Calculated properties

According to PET-OMAD-S (machine-learned potential), PbAuPt2La4 (Pmm2) has a mixing energy relative to La4Au3Pb and La4Pt3Pb in the Pmm2 structure of 9.641 meV atom⁻¹.